First-principles data

tetragonal Mg30NiFeO32 [P4/mmm, No. 123] by r2SCAN+U => electron occupation of the 3d subshell per nickel atom 8.2, occupied Ni 3d band center relative to the valence band maximum -3.98 eV, electron occupation of the 3d subshell per iron atom 6.2, occupied Fe 3d band center relative to the valence band maximum -3.36 eV, electron occupation of the 2p subshell per oxygen atom 5.5, occupied O 2p band center relative to the valence band maximum -3.81 eV